Computed values

half-Heusler SnIrTa / rev-vdW-DF2 / lowest q = 0 optical phonon frequency ν_opt (minus sign if imaginary): 154.3 cm⁻¹